InGdTeSe (R3m, no. 160) was studied in r²SCAN+rVV10, where its ab-plane effective electron mass equals 0.84 m0 and its electron effective mass along c equals 3.2 m0.

K3Sr2RuO6 (C2/m) was studied in r2SCAN meta-GGA, where its m<sub>e</sub>* along a equals 3.4 m0.

KLiSrBr4 (P21/m) was studied in r²SCAN+rVV10, where its electron effective mass in a direction tilted 5 degrees from the c axis equals 0.35 m0, its effective electron mass in the b direction equals 0.36 m0 and its m<sub>e</sub>* (5° from a*) equals 0.43 m0.

Within r²SCAN+rVV10, InGeS<sub>3</sub> (P-31m, no. 162) is found to have an ab-plane effective electron mass of 0.19 m0 and an electron effective mass along c of 0.27 m0.

Within r²SCAN+rVV10, AgBrCl2 (R-3m) is found to have an ab-plane effective electron mass of 1.0 m0 and an electron effective mass along c of 0.21 m0.

Within r2SCAN meta-GGA, RbCs<sub>2</sub>F<sub>3</sub> (Immm, no. 71) is found to have a m<sub>e</sub>* along a of 0.44 m0, an effective electron mass in the b direction of 0.45 m0 and an electron effective mass along c of 0.45 m0.

NbCoMg<sub>30</sub>O<sub>32</sub> (P4/mmm, no. 123) was studied in r²SCAN+U, where its ab-plane effective electron mass equals 26 m0.

Within r2SCAN meta-GGA, Pb<sub>2</sub>Nb<sub>2</sub>O<sub>15</sub>Se<sub>4</sub> (C2/c, no. 15) is found to have a m<sub>e</sub>* (17° from c*) of 10 m0, an electron effective mass along a direction 17° from [100] of 15 m0 and an effective electron mass in the b direction of 31 m0.

Within r²SCAN+rVV10, Na6AtBr5 (C2/m) is found to have a m<sub>e</sub>* (8° from c*) of 0.30 m0 and a m<sub>e</sub>* perpendicular to that axis of 0.31 m0.

Nd<sub>2</sub>TeO<sub>6</sub> (P2<sub>1</sub>2<sub>1</sub>2<sub>1</sub>, no. 19) was studied in r2SCAN meta-GGA, where its m<sub>e</sub>* along a equals 0.57 m0, its effective electron mass in the b direction equals 0.64 m0 and its electron effective mass along c equals 0.66 m0.

Within r2SCAN meta-GGA, Cr<sub>4</sub>BaS<sub>7</sub> (P2<sub>1</sub>/c, no. 14) is found to have an electron effective mass along c of 0.92 m0 and an effective electron mass in the b direction of 9.7 m0.

Within r²SCAN+rVV10, C18H10Cl8CuF4N2S2 (P-1) is found to have an electron effective mass along a direction 3° from [100] of 11 m0 and a conduction-band effective mass at 13° from [111] of 31 m0.

Within r²SCAN+rVV10, C<sub>24</sub>H<sub>12</sub>B<sub>2</sub>N<sub>4</sub>S<sub>4</sub> (P-1, no. 2) is found to have an electron effective mass in a direction tilted 7 degrees from the c axis of 0.84 m0 and a conduction-band effective mass at 15° from [11−1] of 7.7 m0.

Within r²SCAN+U, FeCoSr<sub>4</sub>O<sub>8</sub> (Cmmm, no. 65) is found to have an electron effective mass along c of 0.68 m0, a m<sub>e</sub>* along a of 0.82 m0 and an effective electron mass in the b direction of 1.7 m0.

Within r2SCAN meta-GGA, ordered K<sub>0.75</sub>Na<sub>0.25</sub>Si (P2<sub>1</sub>/c, no. 14) is found to have an effective electron mass in the b direction of 0.54 m0, a m<sub>e</sub>* (2° from a*) of 0.78 m0 and an electron effective mass in a direction tilted 2 degrees from the c axis of 2.0 m0.

Within r2SCAN meta-GGA, Sn<sub>2</sub>Pd<sub>2</sub>ZrHf (Pm, no. 6) is found to have an effective electron mass in the b direction of 0.56 m0, a m<sub>e</sub>* (19° from a*) of 0.57 m0 and an electron effective mass in a direction tilted 19 degrees from the c axis of 0.58 m0.

Within r²SCAN+rVV10, HgCaSrP<sub>2</sub> (Cmc2<sub>1</sub>, no. 36) is found to have an electron effective mass along c of 0.20 m0, a m<sub>e</sub>* along a of 0.23 m0 and an effective electron mass in the b direction of 0.23 m0.

Within r2SCAN meta-GGA, LiTaSiO5 (P21/c) is found to have an electron effective mass in a direction tilted 3 degrees from the c axis of 0.70 m0, a m<sub>e</sub>* (3° from a*) of 1.6 m0 and an effective electron mass in the b direction of 22 m0.

GaSrBrCl<sub>2</sub> (P2<sub>1</sub>/m, no. 11) was studied in r²SCAN+rVV10, where its m<sub>e</sub>* along a equals 0.74 m0 and its effective electron mass in the b direction equals 0.75 m0.

Within r2SCAN meta-GGA, LiRhC<sub>2</sub>O<sub>6</sub> (R-3, no. 148) is found to have an ab-plane effective electron mass of 3.4 m0 and an electron effective mass along c of 6.8 m0.

Within r²SCAN+rVV10, SmCeTl<sub>2</sub>S<sub>4</sub> (P2/m, no. 10) is found to have an electron effective mass in a direction tilted 11 degrees from the c axis of 3.4 m0, an effective electron mass in the b direction of 3.6 m0 and a m<sub>e</sub>* (11° from a*) of 6.0 m0.

Within r²SCAN+rVV10, TiFrTe<sub>2</sub> (C2/c, no. 15) is found to have an electron effective mass along c of 0.58 m0 and an electron effective mass perpendicular to the bc plane of 36 m0.

Within r²SCAN+U, NiMnP<sub>2</sub>O<sub>8</sub> (R3, no. 146) is found to have an ab-plane effective electron mass of 3.4 m0 and an electron effective mass along c of 3.8 m0.

Within r2SCAN meta-GGA, Rb<sub>3</sub>AmP<sub>2</sub>O<sub>8</sub> (P-3m1, no. 164) is found to have an ab-plane effective electron mass of 32 m0.

Within r2SCAN meta-GGA, CuScSnS3 (P21/m) is found to have a conduction-band effective mass at 27° from [101] of 0.31 m0, an effective electron mass in the b direction of 1.0 m0 and a conduction-band effective mass at 4° from [10−1] of 3.9 m0.

Within r²SCAN+rVV10, C<sub>7</sub>H<sub>6</sub>CuN<sub>4</sub> (Cmcm, no. 63) is found to have an electron effective mass along c of 19 m0.

Within r2SCAN meta-GGA, Sn<sub>2</sub>Pt<sub>2</sub>NbY (Pmn2<sub>1</sub>, no. 31) is found to have an electron effective mass along c of 0.54 m0, a m<sub>e</sub>* along a of 0.71 m0 and an effective electron mass in the b direction of 2.0 m0.

Within r2SCAN meta-GGA, YHF<sub>10</sub>B<sub>2</sub> (P2<sub>1</sub>/m, no. 11) is found to have an effective electron mass in the b direction of 1.7 m0, a m<sub>e</sub>* (9° from a*) of 6.1 m0 and an electron effective mass in a direction tilted 9 degrees from the c axis of 10 m0.

Within r²SCAN+U+rVV10, VAgNa<sub>4</sub>Cl<sub>8</sub> (Cmmm, no. 65) is found to have a m<sub>e</sub>* along a of 10 m0 and an electron effective mass along c of 31 m0.

NpBi<sub>2</sub>Li<sub>3</sub>Se<sub>6</sub> (C2/m, no. 12) was studied in r2SCAN meta-GGA, where its electron effective mass along a direction 3° from [100] equals 0.47 m0, its effective electron mass in the b direction equals 0.51 m0 and its m<sub>e</sub>* (3° from c*) equals 5.1 m0.

TiIn<sub>2</sub>CaO<sub>6</sub> (R3, no. 146) was studied in r2SCAN meta-GGA, where its ab-plane effective electron mass equals 0.47 m0 and its electron effective mass along c equals 0.54 m0.

Within r2SCAN meta-GGA, Rh<sub>2</sub>CaO<sub>4</sub> (Pnma, no. 62) is found to have a m<sub>e</sub>* along a of 1.1 m0, an electron effective mass along c of 1.1 m0 and an effective electron mass in the b direction of 1.3 m0.